DFT results

| formula | symmetry | functional | remark | result |
|---|---|---|---|---|
| Li2IrMg | #139 | AM05 | - | unit cell volume 116.0 Å³; number of formula units Z 2 |
| USr2P2O10 | #12 | HISS | - | unit cell volume (Z = 2) 423.4 Å³ |
| SnCa6SiNF | #216 | LDA | - | unit cell volume 838.5 Å³; number of atoms in the cell 40; volume per atom 20.96 Å³ |
| MoAs | #194 | PBEsol | - | unit cell volume (4 atoms) 63.14 Å³; volume per atom 15.78 Å³ |
| Co5Rh | #189 | HSE06 | doubtful: it relaxed to a cell whose proportions differ from the given one's by over 8% | unit cell volume (Z = 1) 72.35 Å³ |
| Pt4Co | #139 | EAM (force field) | - | unit cell volume 141.8 Å³; number of formula units Z 2 |
| SnO | #198 | optB86b-vdW | - | unit cell volume 143.9 Å³; number of atoms in the cell 8 |
| HgCd5STe5 | #156 | PET-OMat-S (machine-learned potential) | - | unit cell volume (Z = 1) 415.9 Å³ |
| WAlS4 | C2/m | r2SCAN+SOC | - | unit cell volume (24 atoms) 456.2 Å³ |
| Be2GeO4 | #2 | r2SCAN | - | unit cell volume (Z = 6) 397.3 Å³ |
| cubic BaZrO3 | Pm-3m | LDA | - | unit cell volume (Z = 1) 71.72 Å³; volume per atom 14.34 Å³ |
| InMg3P3 | #14 | r2SCAN | - | unit cell volume 649.3 Å³; number of formula units Z 4 |